vdW-DF3-opt1 run on SeOF2 (P21/m), at 4 GPa finished: lowest q = 0 optical phonon frequency ν_opt (minus sign if imaginary) = 90.32 cm^-1
PBEsol run on Ti3VC2Sn2 (P3m1) finished: lowest q = 0 optical phonon frequency ν_opt (minus sign if imaginary) = 72.15 cm^-1, phonon-limited basal-plane resistivity at 300 K = 17.16 uOhm cm, phonon-limited electrical resistivity ρc at 300 K = 61.00 uOhm cm, λe-ph = 0.356, mean free path of electrons at 300 K = 6.690 nm
r2SCAN run on L10 NiPt (P4/mmm) finished: lowest q = 0 optical phonon frequency ν_opt (minus sign if imaginary) = 176.6 cm^-1
HSE06 run on Rh2CoAl3 (P4/mmm, tetragonal) finished: lowest q = 0 optical phonon frequency ν_opt (minus sign if imaginary) = 120.9 cm^-1